DFT results

* cubic GaTa4Te4Se4 (space group F-43m): r2SCAN+rVV10 minimum principal-axis plasma energy ħω_p,min 0.62 eV, median-to-maximum ratio of the plasma frequencies along the three principal axes 1, solar absorptance of a flat surface 66 %, visible light transmittance of a film 200 nm thick 1 %, localized surface plasmon resonance quality factor −ε_1/ε_2 at 555 nm 0.00, optical reflectivity at a wavelength of 555 nm 33 %